First-principles data

r2SCAN meta-GGA gives the Tb 3d core level of TbOs2Si2 in I4/mmm (reference: terbium, in space group 194) a chemical shift of the core level of 0.39 eV, an initial-state contribution to the core-level shift of -0.26 eV and a final-state screening contribution to the chemical shift of 0.66 eV.